Computed values

Q: What does dielectric-dependent PBE0 give for amorphous Si0.6Zr0.4O2 on an InAlAs2 substrate (remark: a learned potential made the glass; this method failed its lab check)?
A: The computed energy gap of the insulator is 7.746 eV.

Q: What does dielectric-dependent PBE0 give for amorphous Ta0.6Zn0.4O1.9 on GaN (remark: a learned potential made the glass)?
A: The computed energy gap of the insulator is 5.71 eV.

Q: What does dielectric-dependent PBE0 give for amorphous Y2O3 on GaSb (remark: a learned potential made the glass; this method failed its lab check)?
A: The computed energy gap of the insulator is 5.463 eV.

Q: What does dielectric-dependent PBE0 give for amorphous Ho0.6Al0.4O1.5 on a GaN substrate (remark: a learned potential made the glass; 4f levels left out)?
A: The computed energy gap of the insulator is 6.140 eV.